DFT results

Crystal	Symmetry	System	Theory	Remark	Transition level (3+/+) above Ev [eV]	Transition level (3+/+) below Ec [eV]	Donor level (+/0) above Ev [eV]	Donor ionization energy (+/0) [eV]	Acceptor ionization energy (0/-) [eV]	Acceptor level (0/-) below Ec [eV]
orthorhombic Rb4Mg3H10	Cmce, orthorhombic	Co_Mg, site 4a at 0 0 0	DD-RSH-CAM	further charges may be stable	1.34	4.72	3.31	2.75	4.12	1.94